First-principles data

formula, space group, functional, specific surface energy [J/m²]
Cd₂BaP₂ (101̄2) surface, P3̄m1, r²SCAN, 0.6